Computed values

Br3 Cl1 S4 Ti2 [#1], using the Hf2S4Br3Cl cell parameters
functional: rVV10
softest optical mode frequency at q = 0 (negative if unstable): 68.06 cm-1

FrRbAg2Te2 [P-3m1], at 3 GPa
functional: HISS
softest optical mode frequency at q = 0 (negative if unstable): 44.97 cm-1

Be4 Ge1 Si1 [#166]
functional: DFT (LDA)
softest optical mode frequency at q = 0 (negative if unstable): -62.33 cm-1

Ag2 Ba1 Br8 [#97]
functional: DFT (r2SCAN)
remark: doubtful: it relaxed to a cell whose proportions differ from the given one's by over 8%
softest optical mode frequency at q = 0 (negative if unstable): 30.63 cm-1

Au1 Cu5 [#189]
functional: hybrid DFT (HSE06)
softest optical mode frequency at q = 0 (negative if unstable): 82.49 cm-1

Hf1 Mo1 Ta1 W1 [#47], using the TiTaWMo cell parameters
functional: PET-MAD-S 1.6 (machine-learned potential)
softest optical mode frequency at q = 0 (negative if unstable): 113.4 cm-1

Br6 F3 Lu2 Y1 [#12], under uniaxial strain of -1% in the [001] direction
functional: HSE06+D3(BJ)
softest optical mode frequency at q = 0 (negative if unstable): 41.36 cm-1

Al1 B1 Ga2 N3 P1 [#6]
functional: hybrid DFT (HSE06)
softest optical mode frequency at q = 0 (negative if unstable): 152.7 cm-1

Ga3 In1 P2 Sb2 [#115], biaxial ε∥ = -2%, (001) plane
functional: hybrid DFT (HSE06)
softest optical mode frequency at q = 0 (negative if unstable): 51.75 cm-1

Cd4 S3 Se2 Zn1 [#8]
functional: Stillinger-Weber (force field)
softest optical mode frequency at q = 0 (negative if unstable): 82.12 cm-1

Bi1 La1 Na2 S3 Te1 [#6], under uniaxial strain of +1% in the [001] direction
functional: DFT-PBEsol
softest optical mode frequency at q = 0 (negative if unstable): 49.26 cm-1
⟨ε∞⟩: 7.652
direction-averaged n(0): 2.766

Ga2AlBP4 [R3m], -0.75% biaxial strain in the (11-20) plane
functional: DFT (r2SCAN)
softest optical mode frequency at q = 0 (negative if unstable): 72.62 cm-1